First-principles data

| formula | symmetry | functional | remark | result |
|---|---|---|---|---|
| Fe4GaAlN2 | #187 | PBEsol | another spin order may be lower | net moment per formula unit 0.53 μB |
| Mo2Si2O7 | #12 | r2SCAN+U | - | total magnetic moment per formula unit 0.00 μB |
| CdMnZnS3 | #44 | PBE+U | - | net magnetisation 0.00 μB per formula unit |
| Li2MnNb3O8 | #160 | HSE06 | another spin order may be lower | net moment per formula unit 2.00 μB |
| LiMgNbO4 | #91 | r2SCAN | - | net magnetic moment per f.u. 0.00 Bohr magnetons |
| Mn2SiSe4 | #65 | optB86b-vdW | - | magnetic moment 0.00 μB/formula unit |
| K2IrMoO6 | #123 | vdW-DF-cx | another spin order may be lower | net magnetic moment 0.55 μB per formula unit |
| gallium monochloride | #63 | optB86b-vdW | - | net magnetisation 0.00 μB per formula unit |
| MgGe4V2O12 | #1 | r2SCAN+U | - | total spin moment 0.00 μB/formula unit |
| Sc3Co8Ge | #160 | r2SCAN | - | net magnetisation 11.02 μB per formula unit |
| YbPtSb | #216 | r2SCAN | - | magnetic moment per formula unit 0.00 μB |
| Mn2GaAlSn2 | #99 | SCAN | another spin order may be lower | total spin moment per formula unit 6.59 μB |
| Sr2ZrVO6 | #123 | PBE | another spin order may be lower | net magnetic moment 1.0 μB per formula unit |
| MnFe8Ni3 | #47 | WC | another spin order may be lower | total spin moment per formula unit 24.59 μB |
| Sr8Pd23MoO32 | #119 | r2SCAN | - | magnetic moment 2.04 μB/formula unit |
| SrSc2S4 | #62 | r2SCAN | - | magnetic moment 0.00 μB/formula unit |
| B1 iron(II) oxide | - | r2SCAN | other calculations of this phase find no net moment | net magnetic moment 4.0 μB/formula unit |
| K2NiF4-type Rb2ZnF4 | I4/mmm | HSEsol | - | magnetic moment 0.00 μB/formula unit |
| Ca2LaMg | #123 | r2SCAN | - | total magnetic moment per formula unit 0.46 μB |
| TbMgNi | #63 | PBEsol | 4f moments left out | magnetic moment per formula unit 0.00 μB |
| MgCrCl6 | #148 | r2SCAN | another spin order may be lower | magnetic moment 2.0 μB per formula unit |
| Ti3GaN | #221 | r2SCAN | - | net magnetic moment per f.u. 0.00 Bohr magnetons |
| ZrFeH3 | Cmcm | r2SCAN | - | total magnetic moment per formula unit 0.00 μB |
| HfTi3 | R-3m | r2SCAN | - | magnetic moment 0.00 μB per formula unit |